HSE12 predicts that C2 P2 Ti3 V1 (P3m1, trigonal) has a DOS within ~0.2 eV of E$_F$ of 0.277 states/eV per atom.

r2SCAN meta-GGA predicts that hafnium zirconium titanium nitride (Hf$_2$ZrTiN) (P4/mmm, tetragonal) has a total DOS at the Fermi energy calculated with SOC of 0.96 per eV per atom and a cohesion energy calculated with SO coupling of 6.17 eV/atom.